First-principles data

We ran r2SCAN+U+rVV10 on NiCl6F2 [C2/m] and found that its partial DOS of Ni 3d states at E_F per eV and Ni atom is 0.31, its partial DOS of Cl 3p states at E_F per eV and Cl atom is 0.31 and its partial DOS of F 2p states at E_F per eV and F atom is 0.22.

When Cu2ZnIn2S5 [#8] is calculated with DFT-r2SCAN, the mean longitudinal optical phonon energy is 35 meV.

We ran DFT-r2SCAN on BaMg4Ga [#51] and found that its formation enthalpy is -0.17 eV/atom.

We ran r2SCAN+rVV10 on RbGeSbBr6 [P312] and found that its absolute value of the nuclear quadrupole coupling constant of germanium is 1.23 MHz, its Ge NQR frequency ν_NQR (highest line) is 0.206 MHz, its principal EFG component V_zz at the Sb site is -0.37 ×10²¹ V/m², its quadrupole asymmetry parameter for antimony is 0.00, its absolute value of the nuclear quadrupole coupling constant of antimony is 4.88 MHz and its Sb NQR frequency ν_NQR (highest line) is 1.46 MHz.

When Y3Ru2In [P4/mmm] is calculated with DFT-PBEsol, the min. optical phonon freq. at Γ (imag. as negative) is 65.59 1/cm.

We ran DFT-r2SCAN on NbVMo2 [#123] and found that its elastic shear modulus is 67.9 GPa, its elastic modulus (E) is 185 GPa, its Poisson's ratio is 0.37, its D_calc is 8.99 g/cm3, its hydrostatic bulk modulus is 230 GPa and its Ranganathan–Ostoja-Starzewski anisotropy index is 1.3.

We ran r2SCAN shifted to the HSE06 gap on Sr3B2N4 [Immm] and found that its static refractive index n(0) is 1.99, its ε_∞ is 3.96, its index of refraction at 589 nm is 2.05, its long-wavelength refractive-index anisotropy is 0.261, its Δn at 589 nm is 0.309 and its energy at which direct absorption first reaches 1 per micrometre is 3.09 eV.

When Sr2PtAg3 [#8] is calculated with DFT-r2SCAN, the elastic shear modulus is 19.6 GPa, the elastic modulus (E) is 53.0 GPa, the Poisson's ratio is 0.35, the D_calc is 7.90 g/cm3, the hydrostatic bulk modulus is 57.3 GPa and the Ranganathan–Ostoja-Starzewski anisotropy index is 1.0.

We ran DFT-HSE06 on AgInSeS [#24] and found that its mean atomic volume is 26.4 Å³ per atom.

When BaTe (100)/Ag2O (100) is calculated with r2SCAN+rVV10 with HSE06 band edges, the VBO (film relative to the substrate) is 0.766 eV and the CBO (film relative to the substrate) is 1.78 eV.

We ran SevenNet-l3i5 (machine-learned potential) on TiNbAu [#129] (external pressure of 16 GPa) and found that its min. optical phonon freq. at Γ (imag. as negative) is 80.36 1/cm.

In experiments on WB (I41/amd), the linear thermal expansion coefficient is 6.9 10⁻⁶/K (ceramic). When MoB-type WB is calculated with DFT-r2SCAN, the mean linear CTE at 300 K is 5.4 ppm/°C, the mean coefficient of linear thermal expansion from 300 to 1000 K is 6.5 ppm/°C, the coefficient of thermal expansion at 300 K in the full quasiharmonic approximation is 5.5 ppm/°C, the mode-averaged Grüneisen parameter ⟨γ⟩ at T = 300 K is 1.89, the thermal pressure coefficient at 300 K is 5.7 MPa/K and the relative volume increase due to zero-point motion is 0.52 % of volume.

When the (110) surface of LiO3 [Imm2] (ending in O over LiO) is calculated with DFT-r2SCAN, the isotropic part of the surface stress tensor (positive for tension) is 0.3 N/m.

We ran DFT-r2SCAN on ZnBeS2 [#33] and found that its Pugh ratio (K/G) is 1.77, its longitudinal elastic wave velocity (v_l) is 6.69 km s⁻¹, its transverse sound velocity is 3.80 km s⁻¹, its mean acoustic wave velocity is 4.22 km s⁻¹, its Debye temperature (Θ_D) is 491 K and its minimal lattice thermal conductivity (k_min) is 1.2 W/mK.

When Cs2KTbCl6 [#225] is calculated with r2SCAN+rVV10, the Pugh ratio (K/G) is 2.24, the longitudinal elastic wave velocity (v_l) is 3.20 km s⁻¹, the transverse sound velocity is 1.69 km s⁻¹, the mean acoustic wave velocity is 1.89 km s⁻¹, the Debye temperature (Θ_D) is 173 K and the minimal lattice thermal conductivity (k_min) is 0.35 W/mK.

When C18H12Br5Fe2N6S6 [#146] is calculated with r2SCAN+rVV10, the valence-band separation E_v1 − E_v2 within the VBM spin channel is 0.03 eV and the depth of the opposite-spin valence-band top below the VBM is 0.01 eV.

When ScMgPd4Ga2 [#166] is calculated with DFT-r2SCAN, the interband imaginary permittivity ε″ at 0.5 eV is 99, the interband imaginary permittivity ε″ at 0.75 eV is 38, the interband imaginary permittivity ε″ at 1 eV is 22, the interband imaginary permittivity ε″ at 1.25 eV is 11, the interband imaginary permittivity ε″ at 1.5 eV is 8.1 and the interband imaginary permittivity ε″ at 2 eV is 11.

We ran r2SCAN+rVV10 on Ba2FeS3 [#62] and found that its vib. free energy (50 K) is 30 meV atom⁻¹, its vib. free energy (100 K) is 25 meV atom⁻¹, its vib. free energy (200 K) is 5 meV atom⁻¹, its vib. free energy (298 K) is -26 meV atom⁻¹, its vib. free energy (600 K) is -165 meV atom⁻¹ and its vib. free energy (1000 K) is -409 meV atom⁻¹.

We ran SevenNet-l3i5 (machine-learned potential) on Al6GaN3As4 [#160] and found that its mean atomic volume is 17.2 Å³ per atom.

When ZnMn2GeO6 [#146] is calculated with r2SCAN+U, the magnetization M is 0.80 μB/atom.

We ran DFT-PBEsol on Co6PtGe4 [#156] and found that its mean atomic volume is 12.8 Å³ per atom.

When p-type conduction in Sr5Si3 [#140] is calculated with HSE06 + spin-orbit coupling, the highest power factor normalised by the relaxation time at 300 K is 6.8 ×10¹⁰ W/(m K² s), the highest power factor normalised by the relaxation time at 600 K is 8.2 ×10¹⁰ W/(m K² s) and the highest power factor normalised by the relaxation time at 900 K is 8.7 ×10¹⁰ W/(m K² s).

We ran r2SCAN+U+rVV10 on RbCaFe2I8 [P1] and found that its minimum iron–iodine bond distance d_min is 2.52 Å, its minimum calcium–iodine bond distance d_min is 3.03 Å and its minimum rubidium–iodine bond distance d_min is 3.94 Å.

When Nb (110)/BaAgP (11-20) is calculated with r2SCAN+rVV10 (remark: this method failed a lab check: work of separation), the separation work is 2.29 J/m^2.